DFT results

* Rb3Sr2PaTe6 [C2/m, No. 12]: HSE06 calculated band gap 2.37 eV